Calculated properties

Ba4U3O10 in C2, No. 5; r²SCAN+U; total magnetic moment 6.00 μB/formula unit
TiMnFe2Ir2Al2 in I-4, No. 82; DFT (r2SCAN) (remark: doubtful: the cells may be in different spin or electronic states, so their differences needn't come from the stated change; another spin order may be lower); total magnetic moment 6.91 μB/formula unit